Y2V2O7 (Fd-3m); r²SCAN+U; ΔH_f -3.21 eV/atom
CuNi2Pd3Te4 (Cm, monoclinic), no spin; DFT-r2SCAN; G 22 GPa; Young's modulus 62 GPa
KFePdF6 (Pmma, orthorhombic); r²SCAN linear response; magnon bandwidth from linear-response theory 350 meV; Curie-Weiss temperature from linear response -522 K; magnon velocity v_m calculated by the linear-response method 38.4 km/s
layered LiRhO2; DFT-PBEsol; G_Hill 50.90 GPa; E_VRH 135.1 GPa; C11 258.8 GPa; C12 121.6 GPa; C13 75.62 GPa
Co2CuAl (P4/mmm, tetragonal); DFT-PBEsol; total magnetic moment per atom 0.31 μB/atom
Ni2ZrAl (P63/mmc); DFT-r2SCAN; density ρ 6.76 g cm⁻³; energy relative to the most stable decomposition products -18 meV/atom; E_coh per atom 5.29 eV/atom; density of states at the Fermi level 0.72 per eV per atom
LiZrS2 (R-3m, rhombohedral); r²SCAN+rVV10; calculated energy band gap 0.00 eV
HfPdGa (Pnma); DFT-r2SCAN; density ρ 11.48 g cm⁻³; energy relative to the most stable decomposition products 53 meV/atom; E_coh per atom 5.13 eV/atom; density of states at the Fermi level 0.67 per eV per atom
RbBr3 (P6222, hexagonal); DFT-r2SCAN; density ρ 3.48 g cm⁻³; energy relative to the most stable decomposition products 134 meV/atom; E_coh per atom 2.12 eV/atom
Mg3AlP3 (P21/c); DFT-HSE06; calculated min. direct gap 2.78 eV
CaAl2O4 (I-4, tetragonal); DFT-r2SCAN; incompressibility 80 GPa
L12 YAl3 (Pm-3m), wavelength: 555, thickness: 10; DFT-r2SCAN; lowest plasma energy E_p over electric-field directions 5.93 eV; principal plasma energy ratio ħω_p,mid/ħω_p,max 1; reflectance (555 nm) 63 %; −Re(ε)/Im(ε) at a wavelength of 555 nm 0.00; L* 83; CIE a* -2